1. Nb2 O4 Sr1 (space group Pbcm): r2SCAN conventional cell volume 375.2 Å³, number of formula units Z 4, volume per atom 13.40 Å³